We ran r2SCAN+U on 2H-CuCrO2 and found that its conventional cell volume (8 atoms) is 87.44 Å³ and its volume per atom is 10.93 Å³.